Computed values

* tetragonal AuCu2Sb8Y4 (space group I-42m): r2SCAN meta-GGA Poisson's ratio 0.33, calculated density 7.48 g/cm^3, modulus of hydrostatic compression 72.2 GPa